At the r2SCAN+U level, MnAl2(PO4)2(OH)2·8H2O in P-1 shows a Curie–Weiss temperature of -0.042 K.
According to r²SCAN, Fe$_{6}$Al$_{7}$ in R-3m, #166 has a net spin moment of 0.00 μB per atom.
According to HSE, Cr on Sn's site in Mg2SnS4 in Pnma has a (-/2-) charge transition level above the VBM of 2.82 eV, a (-/2-) charge transition level below the CBM of 0.42 eV, a (2-/4-) charge transition level above the VBM of 3.15 eV and a (2-/4-) charge transition level below the CBM of 0.09 eV.
According to r2SCAN+rVV10 with HSE06 band edges, monolayer MoTe2 on Td-WTe2 (remark: this method failed a lab check: a barrier's change between two contacts, against spectra) has an n-type SBH of 1.01 eV and a p-type SBH of 0.367 eV.